Computed values

Formula & Symmetry & System & Functional & Remark & Result \\
\hline
Bi2Ge3O9 & P6_3/m & substitutional F on the O site, site 12i at 0.08 0.65 0.6, in the growth that favours it most & r2SCAN with HSE06 band edges & - & ΔEf(q = +1) with the Fermi energy at the VBM -1.77 eV; ΔEf(q = -1) with the Fermi energy at the VBM 4.10 eV \\
In7GeIrO8 & F-43m & H in an interstitial position, in the growth that favours it most & r2SCAN with HSE06 band edges & - & ΔEf(q = +1) with the Fermi energy at the VBM -0.76 eV; ΔEf(q = 0) with the Fermi energy at the VBM 0.62 eV \\
CdZnO2 & Pna21 & interstitial O, in the growth that favours it most & r2SCAN with HSE06 band edges & - & ΔEf(q = +1) with the Fermi energy at the VBM 1.96 eV; ΔEf(q = 0) with the Fermi energy at the VBM 2.72 eV; ΔEf(q = -1) with the Fermi energy at the VBM 4.73 eV; ΔEf(q = -2) with the Fermi energy at the VBM 6.58 eV \\
AgCd2InSe4 & I-42m & V on In's site, in the growth that favours it most & r2SCAN+rVV10 with HSE06 band edges & - & ΔEf(q = +2) with the Fermi energy at the VBM 0.50 eV; ΔEf(q = +1) with the Fermi energy at the VBM 0.42 eV; ΔEf(q = 0) with the Fermi energy at the VBM 0.77 eV; ΔEf(q = -1) with the Fermi energy at the VBM 2.56 eV \\
C17H17ClN2O3 & P-1 & substitutional S on the O site, site 2i at 0.13 0.06 0.26, in equilibrium with the phases into which the crystal would decompose & r2SCAN+rVV10 with HSE06 band edges & further charges may be stable & ΔEf(q = 0) with the Fermi energy at the VBM 0.09 eV \\
Al7InN8 & Cm & substitutional O on the N site, site 4b at 0.03 0.27 0.19, in equilibrium with the phases into which the crystal would decompose & r2SCAN with HSE06 band edges & further charges may be stable & ΔEf(q = +1) with the Fermi energy at the VBM -1.84 eV; ΔEf(q = -1) with the Fermi energy at the VBM 6.80 eV \\
Y2Te3 & R-3m & Y vacancy, in the growth that favours it most & r2SCAN+rVV10 with HSE06 band edges & further charges may be stable & ΔEf(q = +3) with the Fermi energy at the VBM 2.44 eV; ΔEf(q = +2) with the Fermi energy at the VBM 1.89 eV; ΔEf(q = +1) with the Fermi energy at the VBM 1.65 eV; ΔEf(q = 0) with the Fermi energy at the VBM 2.67 eV; ΔEf(q = -1) with the Fermi energy at the VBM 2.93 eV; ΔEf(q = -2) with the Fermi energy at the VBM 3.51 eV \\
Cu2P7 & C2/m & interstitial H, in the growth that favours it most & r2SCAN with HSE06 band edges & further charges may be stable & ΔEf(q = +1) with the Fermi energy at the VBM 0.80 eV; ΔEf(q = 0) with the Fermi energy at the VBM 1.64 eV; ΔEf(q = -1) with the Fermi energy at the VBM 2.31 eV \\
Cd3MgO4 & P-43m & Mg-site vacancy, in the growth that favours it most & r2SCAN with HSE06 band edges & further charges may be stable & ΔEf(q = +3) with the Fermi energy at the VBM 2.40 eV; ΔEf(q = +2) with the Fermi energy at the VBM 2.82 eV; ΔEf(q = +1) with the Fermi energy at the VBM 3.71 eV; ΔEf(q = 0) with the Fermi energy at the VBM 4.94 eV; ΔEf(q = -1) with the Fermi energy at the VBM 6.41 eV; ΔEf(q = -2) with the Fermi energy at the VBM 7.17 eV \\
InLa3O6 & Cmc2_1 & substitutional N on the O site, site 4a at 0 0.47 0.73, in the growth that favours it most & r2SCAN with HSE06 band edges & further charges may be stable & ΔEf(q = +3) with the Fermi energy at the VBM -1.77 eV; ΔEf(q = +2) with the Fermi energy at the VBM -0.65 eV; ΔEf(q = +1) with the Fermi energy at the VBM 0.90 eV; ΔEf(q = 0) with the Fermi energy at the VBM 2.68 eV; ΔEf(q = -1) with the Fermi energy at the VBM 4.79 eV \\
antimonselite (Sb2Se3) & - & substitutional Y on the Sb site, site 4c at 0.03 0.25 0.17, in the growth that favours it most & r2SCAN+rVV10 with HSE06 band edges & further charges may be stable & ΔEf(q = +2) with the Fermi energy at the VBM -0.26 eV; ΔEf(q = +1) with the Fermi energy at the VBM 0.25 eV; ΔEf(q = 0) with the Fermi energy at the VBM 0.22 eV \\
Zn7MgSe8 & F-43m & antisite Se on the Zn sublattice, site 4b at 0.5 0.5 0.5, in the growth that favours it most & r2SCAN with HSE06 band edges & - & ΔEf(q = +2) with the Fermi energy at the VBM 0.80 eV; ΔEf(q = +1) with the Fermi energy at the VBM 1.07 eV; ΔEf(q = 0) with the Fermi energy at the VBM 1.77 eV; ΔEf(q = -1) with the Fermi energy at the VBM 3.72 eV; ΔEf(q = -2) with the Fermi energy at the VBM 5.74 eV \\
NbMg2LaN4 & Pmn2_1 & antisite Mg on the La sublattice, in the growth that favours it most & r2SCAN with HSE06 band edges & further charges may be stable & ΔEf(q = 0) with the Fermi energy at the VBM 2.46 eV; ΔEf(q = -1) with the Fermi energy at the VBM 2.81 eV \\
LaHPo & P-6m2 & interstitial Po, in the growth that favours it most & r2SCAN with HSE06 band edges & further charges may be stable & ΔEf(q = +4) with the Fermi energy at the VBM 3.78 eV; ΔEf(q = +3) with the Fermi energy at the VBM 4.02 eV; ΔEf(q = +2) with the Fermi energy at the VBM 4.22 eV; ΔEf(q = +1) with the Fermi energy at the VBM 5.12 eV; ΔEf(q = 0) with the Fermi energy at the VBM 6.21 eV; ΔEf(q = -1) with the Fermi energy at the VBM 7.90 eV \\
MgCd3Te4 & P-43m & interstitial H, in the growth that favours it most & r2SCAN+rVV10 with HSE06 band edges & - & ΔEf(q = +1) with the Fermi energy at the VBM 1.08 eV; ΔEf(q = 0) with the Fermi energy at the VBM 2.65 eV; ΔEf(q = -1) with the Fermi energy at the VBM 3.37 eV \\
Au2ZnF8 & P2_1/c & substitutional O on the F site, site 4e at 0.07 0.1 0.19, in the growth that favours it most & r2SCAN with HSE06 band edges & - & ΔEf(q = 0) with the Fermi energy at the VBM 2.02 eV; ΔEf(q = -1) with the Fermi energy at the VBM 5.17 eV \\
chalcopyrite ZnSiP2 & I-42d & O on P's site, in the growth that favours it most & r2SCAN with HSE06 band edges & - & ΔEf(q = +1) with the Fermi energy at the VBM 0.97 eV; ΔEf(q = 0) with the Fermi energy at the VBM 2.96 eV; ΔEf(q = -1) with the Fermi energy at the VBM 4.16 eV \\
AlN & P4_2/mnm & H in an interstitial position, in the growth that favours it most & r2SCAN with HSE06 band edges & - & ΔEf(q = +1) with the Fermi energy at the VBM -0.45 eV; ΔEf(q = 0) with the Fermi energy at the VBM 3.55 eV; ΔEf(q = -1) with the Fermi energy at the VBM 6.36 eV \\
GeP2 & Pbam & substitutional Si on the P site, site 4h at 0.11 0.61 0.5, in the growth that favours it most & r2SCAN+rVV10 with HSE06 band edges & - & ΔEf(q = +1) with the Fermi energy at the VBM 1.67 eV; ΔEf(q = 0) with the Fermi energy at the VBM 1.36 eV; ΔEf(q = -1) with the Fermi energy at the VBM 2.14 eV \\
BiIr2Ti2As & Pm & substitutional Sn on the As site, site 1b at 0.62 0.5 0.39, in the growth that favours it most & r2SCAN with HSE06 band edges & - & ΔEf(q = 0) with the Fermi energy at the VBM 0.09 eV; ΔEf(q = -1) with the Fermi energy at the VBM 0.10 eV \\
AuAg3SeS & I2_13 & antisite Au on the Ag sublattice, site 12b at 0.86 0 0.25, in the growth that favours it most & r2SCAN with HSE06 band edges & - & ΔEf(q = 0) with the Fermi energy at the VBM 0.44 eV \\
C2H9BKN & P21/c & Si on N's site, in equilibrium with the phases into which the crystal would decompose & r2SCAN+rVV10 with HSE06 band edges & - & ΔEf(q = 0) with the Fermi energy at the VBM 1.17 eV; ΔEf(q = -1) with the Fermi energy at the VBM 4.81 eV \\
Ga4SiO8 & C2/m & Ga-site vacancy, site 4i at 0.46 0 0.28, in the growth that favours it most & r2SCAN with HSE06 band edges & - & ΔEf(q = +3) with the Fermi energy at the VBM 2.30 eV; ΔEf(q = +2) with the Fermi energy at the VBM 2.51 eV; ΔEf(q = +1) with the Fermi energy at the VBM 3.43 eV; ΔEf(q = -2) with the Fermi energy at the VBM 7.64 eV; ΔEf(q = -3) with the Fermi energy at the VBM 10.53 eV \\
SrMgB2O5 & P21/c & Sr vacancy, in the growth that favours it most & r2SCAN with HSE06 band edges & further charges may be stable & ΔEf(q = -1) with the Fermi energy at the VBM 5.34 eV; ΔEf(q = -2) with the Fermi energy at the VBM 7.76 eV \\